Simulation summary

Crystal, Space group, Case, Method, Bulk modulus [GPa], experiment
BaZnSi, "P6₃/mmc, no. 194", -, r²SCAN, 48, -
Eu₂Co₁₂P₇, "P6̄, no. 174", -, r²SCAN, 183, -
La2Ag6AlGa3, P-6m2, -, GGA-PBEsol, 90, -
YSbSe, "P4/nmm, no. 129", -, r2SCAN+D4, 76, -
Rh₂Pt₅, "C2/m, no. 12", -, r²SCAN, 250, -
La₃FeO₆, "Cmc2₁, no. 36", -, r2SCAN+U, 123, -
Ag₂MoTe₄O₁₂, "C2/c, no. 15", -, r²SCAN, 41, -
fergusonite samarium niobate, -, -, r²SCAN, 140, -
L12 NbRu₃, "Pm3̄m, no. 221", -, r²SCAN, 288, -
La₃Ir₄Sn₄, "I4̄3m, no. 217", -, r²SCAN, 123, -
AgNi₂AlTe₄, "I4̄2m, no. 121", cell parameters taken from AgZn₂AlTe₄, GGA-PBEsol, 35, -
Ag₂BiIO₆, "R3, no. 146", -, r2SCAN+rVV10, 80, -
CaTiPt₂In, "I4̄m2, no. 119", -, GGA-PBEsol, 113, -
AgAu3In8, P422, -, r²SCAN, 69, -
CaNbO₃, "P1̄, no. 2", -, r²SCAN, 139, -
CaPS₄, "P1̄, no. 2", -, r2SCAN+rVV10, 17, -
HfFeIn₅, "P4/mmm, no. 123", -, r²SCAN, 80, -
rock salt lanthanum monosulfide, -, -, revPBE, 76, bulk modulus 89 GPa
TlNbF6, R-3, -, r2SCAN+rVV10, 13, -
TlIn3Ga4N8, P-4, -, r²SCAN, 161, -
ScCu₄Al, "F4̄3m, no. 216", -, PET-MAD-S 1.6 (machine-learned potential), 115, -
KLiTmF₅, "P2₁/c, no. 14", -, r²SCAN, 61, -
gamma-tantalum oxynitride, -, -, r²SCAN, 240, -
BaCaN, "R3m, no. 160", -, r2SCAN+rVV10, 29, -